At the r2SCAN+rVV10 with HSE06 band edges level, an AlN(11-20)/AlInN2(010) [wurtzite (10-10)] junction shows a valence band offset (AlN relative to AlInN2) of -0.93 eV and a conduction band offset (AlN relative to AlInN2) of 2.20 eV.